Simulation summary

AsSSc₂ [R3̄m] by DFT (PBEsol) → minimum optical phonon frequency ω_min at the Γ point (imaginary modes negative) 190.8 cm-1, 300 K lattice-scattering resistivity in the basal plane 19.10 micro-ohm cm, c-axis electron-phonon resistivity at 300 K 17.16 micro-ohm cm, electron-phonon interaction constant lambda 0.325, electron mean free path at 300 K 7.779 nm
Cd₃HgSTe₃ [P3m1] by DFT (PBEsol) → minimum optical phonon frequency ω_min at the Γ point (imaginary modes negative) 19.81 cm-1